DFT results

Compound & Symmetry & Method & Mean net atomic charge of Ba from Bader analysis [e] & Mean net atomic charge of Y from Bader analysis [e] & Mean net atomic charge of Cu from Bader analysis [e] & Mean net atomic charge of Se from Bader analysis [e] \\
\hline
BaYCuSe3 (barium yttrium copper selenide) & Cmcm, no. 63 & r²SCAN+rVV10 & 1.45 & 1.94 & 0.29 & -1.23 \\